Ga3NPSb (space group Imm2) by r²SCAN+D3(BJ)-ATM -> formation energy -0.1 eV atom⁻¹
Cs4Zn3F10 (space group Cmce) by r2SCAN -> bulk elastic modulus 39 GPa
As7PS12 (space group Pm) by B3LYP -> computed lowest direct bandgap 2.418 eV
In2SnS (space group I-42d), interstitial H atom by the study of a defect in HSE06 (with r²SCAN+rVV10's lattice and size correction) -> H⁺ interstitial formation energy at the valence band edge with respect to gas-phase H2 (HSE06 hybrid functional) 0.90 eV
Sc2IrPt3Ge4 (space group P-4m2) by r2SCAN -> elastic stiffness C11 198 GPa, elastic stiffness C12 134 GPa, elastic stiffness C13 131 GPa, elastic stiffness C33 253 GPa, elastic stiffness C44 29.0 GPa, elastic stiffness C66 86.6 GPa
SrMoO4 (space group P21/c), O vacancy, site 4e at 0.12 0.65 0.61 by r²SCAN with HSE06 band edges -> unpaired-spin count for q = +2 0.00, unpaired-spin count for q = +1 1, unpaired-spin count for q = 0 0.00, unpaired-spin count for q = -1 1
CaAgZnSn2 (space group I-4m2) by r2SCAN -> electric field gradient Vzz at Zn -2.19 ×10²¹ V/m², EFG asymmetry parameter η at the Zn site 0.00, size of the Zn NMR quadrupolar coupling CQ 6.47 MHz, highest-frequency Zn NQR line 1.94 MHz, electric field gradient Vzz at Sn 7.28 ×10²¹ V/m², EFG asymmetry parameter η at the Sn site 0.23
Ti2TaMoCu2 (space group P21/m), 2 + 2 superlattice by MS0 -> N(E) within ~0.4 eV of EF 0.701 states/eV per atom
V3CdN2 (space group P63/mmc) by PBEsol+DMFT -> long-time d-shell moment in the paramagnet (maximum over sites) 0.308 Bohr magnetons, largest instantaneous d-electron local moment 1.887 Bohr magnetons, quasiparticle mass enhancement 1.413
AgGaTe2 (space group I-42d), Ga on Ag's site by r²SCAN+rVV10 with HSE06 band edges (remark: further charges may be stable) -> ZPL position for electron capture by a center of charge +1 0.64 eV, relaxation energy E_rel (electron capture, initial charge +1) 0.55 eV
Li2MnHf2Se6 (space group C2/m) by r2SCAN -> average Bader volume of Li 3.9 Å3, average Bader volume of Mn 12.4 Å3, average Bader volume of Hf 13.1 Å3, average Bader volume of Se 33.0 Å3
monoclinic Ba2BiSbO6, O vacancy, 4i position, fractional coordinates 0.27, 0, 0.21 by DD-RSH-CAM (remark: further charges may be stable) -> ε(2+/0) − Ev 1.99 eV, Ec − ε(2+/0) 1.50 eV
LiTiF5 (space group C2/c), Li vacancy by r²SCAN with HSE06 band edges (remark: further charges may be stable) -> emission linewidth at room temperature for electron capture by the 0 charge state 1.05 eV
Y4CoCr3O12 (space group P-1) by r²SCAN+U -> electric field gradient Vzz at Co -2.53 ×10²¹ V/m², EFG asymmetry parameter η at the Co site 0.84, size of the Co NMR quadrupolar coupling CQ 25.7 MHz, highest-frequency Co NQR line 5.08 MHz
rock salt BaTe by r2SCAN -> formation energy -2.1 eV atom⁻¹ [measured: formation enthalpy = -64.4 kcal/mol (298 K)]
Mg14CoAlO16 (space group Pmmm) by HSE06 -> computed energy band gap 2.2 eV